Crystal & Space group & Theory & Remark & Longitudinal-optical (LO) phonon frequency at the Brillouin zone center [cm⁻¹] \\
\hline
LaVO$_4$ (lanthanum vanadate) & P2$_1$/c & r2SCAN0 & the highest of several in any direction & 990 \\
corundum-type Mg$_4$Ta$_2$O$_9$ & - & r2SCAN+D3 & the highest of several in any direction & 815 \\